DFT results

We ran r2SCAN + spin-orbit coupling on holes in Nb2Co2GaBi in I-42d (remark: The undoped crystal's own electrons and holes change the coefficient by 10 μV/K or more up to 10¹⁹ per cm³ at 900 K, and the second set's often at heavier doping and lower temperature too. Those values hang on the gap, and on giving electrons and holes the same relaxation time. HSE06 gives these bands a gap of 1.25 eV) and found that its peak relaxation-time-normalized power factor at 300 K is 35 ×10¹⁰ W/(m K² s), its peak relaxation-time-normalized power factor at 600 K is 61 ×10¹⁰ W/(m K² s) and its peak relaxation-time-normalized power factor at 900 K is 67 ×10¹⁰ W/(m K² s). When n-type conduction in tetragonal Mg₄Te₃Se in P4̄m2 is calculated with r2SCAN + spin-orbit coupling, the peak relaxation-time-normalized power factor at 300 K is 2.1 ×10¹⁰ W/(m K² s), the peak relaxation-time-normalized power factor at 600 K is 9.0 ×10¹⁰ W/(m K² s) and the peak relaxation-time-normalized power factor at 900 K is 20 ×10¹⁰ W/(m K² s). We ran HSE06 + spin-orbit coupling on electrons in AgZnVO4 in I-4 and found that its maximum PF/τ at 300 K with a Seebeck coefficient of at least 100 μV/K in magnitude is 5.2 ×10¹⁰ W/(m K² s). When electrons in LiTaO3 in P-1 is calculated with HSE06 + spin-orbit coupling, the peak relaxation-time-normalized power factor at 300 K is 21 ×10¹⁰ W/(m K² s), the peak relaxation-time-normalized power factor at 600 K is 25 ×10¹⁰ W/(m K² s) and the peak relaxation-time-normalized power factor at 900 K is 24 ×10¹⁰ W/(m K² s).